PBEsol run on cubic ordered BaTe0.25S0.75 [Pm-3m] finished: incompressibility = 41 GPa